First-principles data

Formula, Space group, Method, Directionally averaged Drude plasma energy [eV]
TiPd3, P63/mmc, "PBEsol, from the Fermi surface", 2.57